DFT results

1. Mg1 O5 V4 (space group R3m, no. 160): r2SCAN+U V/N 10 Å³ per atom
2. (111) Mo3 V1 surface (space group Fm-3m, no. 225): r2SCAN γ$_{surf}$ 3.4 J/m^2